[r2SCAN] Ti2NiCu (#25): states at the Fermi level per eV per atom of its element (Ti 3d) = 0.71, states at the Fermi level per eV per atom of its element (Ni 3d) = 0.39, states at the Fermi level per eV per atom of its element (Cu 3d) = 0.090
[r2SCAN] Sc3Se (#62): states at the Fermi level per eV per atom of its element (Sc 3d) = 0.32, states at the Fermi level per eV per atom of its element (Se 4p) = 0.013
[r2SCAN] TiNb3Sn2B2 (#156): states at the Fermi level per eV per atom of its element (Ti 3d) = 0.81, states at the Fermi level per eV per atom of its element (Nb 4d) = 0.76, states at the Fermi level per eV per atom of its element (Sn 5s) = 0.016, states at the Fermi level per eV per atom of its element (Sn 5p) = 0.22, states at the Fermi level per eV per atom of its element (B 2p) = 0.075
[r2SCAN] Ca3LaMg8 (#160): states at the Fermi level per eV per atom of its element (Ca 3d) = 0.73, states at the Fermi level per eV per atom of its element (La 5d) = 1.54, states at the Fermi level per eV per atom of its element (La 4f) = 0.13
[r2SCAN+rVV10] TaS2 (#166): states at the Fermi level per eV per atom of its element (Ta 5d) = 1.02, states at the Fermi level per eV per atom of its element (S 3p) = 0.18
[r2SCAN] SrHfRh (#129): states at the Fermi level per eV per atom of its element (Sr 4d) = 0.61, states at the Fermi level per eV per atom of its element (Hf 5d) = 1.28, states at the Fermi level per eV per atom of its element (Rh 4d) = 0.28
[r2SCAN] SrRhAlSi2 (#119): states at the Fermi level per eV per atom of its element (Sr 4d) = 0.26, states at the Fermi level per eV per atom of its element (Rh 4d) = 0.45, states at the Fermi level per eV per atom of its element (Al 3p) = 0.084, states at the Fermi level per eV per atom of its element (Si 3p) = 0.21
[r2SCAN] CaNiTa2N4 (#63): states at the Fermi level per eV per atom of its element (Ca 3d) = 0.052, states at the Fermi level per eV per atom of its element (Ni 3d) = 0.83, states at the Fermi level per eV per atom of its element (Ta 5d) = 0.20, states at the Fermi level per eV per atom of its element (N 2p) = 0.16